According to r2SCAN meta-GGA, tetragonal YLiSe2 (I4_1/amd, No. 141) has a reaction energy for loss of selenium as a solid of 3.37 eV per atom and a first-step mass loss due to Se release of 15.6 %.
At the r2SCAN meta-GGA level, orthorhombic Mo3Se4S2 (Cmcm, No. 63) shows a reaction energy for loss of selenium as a solid of 1.13 eV per atom and a first-step mass loss due to Se release of 47.3 %.
According to r2SCAN+rVV10, triclinic KSb2Se4 (P-1, No. 2) has a reaction energy for loss of selenium as a solid of 0.05 eV per atom and a first-step mass loss due to Se release of 6.6 %.